First-principles data

Al2S3 in I41/amd, Be on Al's site, site 8e at 0 0.25 0.2, in the growth that favours it most by r2SCAN with HSE06 band edges (remark: further charges may be stable) => E_form (E_F at midgap) 0.27 eV
LiHoAuAl in F-43m by r2SCAN meta-GGA => atomic volume 18.1 Å^3/atom